Computed values

Formula	Case	lab value	Method	r2SCAN direction-averaged lattice thermal conductivity κ_L at 300 K [W/mK]	Lowest principal lattice thermal conductivity at 300 K from the phonon Boltzmann equation with r2SCAN force constants [W/mK]	max-to-min anisotropy ratio of the phonon thermal conductivity at 300 K from r²SCAN BTE calculations	Average phonon linewidth-to-frequency ratio at 300 K from the Boltzmann transport equation with r2SCAN [%]	off-diagonal share of the lattice thermal conductivity at 300 K from r2SCAN Boltzmann transport [%]
rutile SnO2	temperature: 300	thermal conductivity = 30.4 W/(m K) (328 K)	Boltzmann equation in r2SCAN	46.1	39.26	1.52	0.67	0.33